Calculated properties

| Crystal | Space group | Theory | Elastic tensor component C$_{44}$ [GPa] | Elastic tensor component C$_{55}$ [GPa] | Elastic tensor component C$_{66}$ [GPa] | Elastic tensor component C$_{14}$ [GPa] | Elastic tensor component C$_{15}$ [GPa] | Elastic tensor component C$_{16}$ [GPa] |
|---|---|---|---|---|---|---|---|---|
| Fe14O15 | P-1 | r²SCAN+U | 61.9 | 60.4 | 65.3 | 6.0 | -6.2 | -12.1 |